| compound | space group | functional | distance to the next valence band of its spin [eV] |
|---|---|---|---|
| SrCrTeO6 | P312 | DFT-r2SCAN | 0.00 |